Simulation summary

crystal, space group, case, functional, result
NbSeI, R3m, -, r2SCAN+rVV10, highest phonon frequency 311 cm-1; mean phonon frequency 154 cm-1; Debye temperature of the mean phonon frequency 296 K; widest phonon gap 43 cm-1; zero point energy 28.7 meV/atom; isochoric specific heat at 298 K 0.237 J/(g K)
P-3m1 Ho2O2Se (0001)/F-43m AlAs (110) stack, -, -, r2SCAN+rVV10, work of separation 0.85 J/m²; shortest distance across 1.78 Å; interface dipole -1.56 eV
Sn2SiS2Se4, P3m1, -, PET-OMAD-S+D3(BJ) (machine-learned potential), lowest optical phonon at the zone centre (negative if imaginary) 28.00 cm⁻¹
Mg3N2, R-3c, electrons, r2SCAN with spin–orbit coupling, Seebeck coefficient at 300 K (doping 1e+18 per cm³) -294 μV/K; Seebeck coefficient at 300 K (doping 1e+19 per cm³) -121 μV/K; Seebeck coefficient at 300 K (doping 1e+20 per cm³) -32 μV/K
Bi4Ti3O12, C2/m, -, DFT (r2SCAN), bulk modulus 91 GPa
Si2GeAl, Cm, -, LAK, energy of formation 0.49 eV/atom
TiCo3Ir2Al2, P-4m2, -, r2SCAN with spin–orbit coupling, "orbital moments (spins along a, Ir) 0.020 μB"
RbKBa5MgFe4W2O19, P6_3mc, -, DFT (r2SCAN), energy of formation -2.51 eV/atom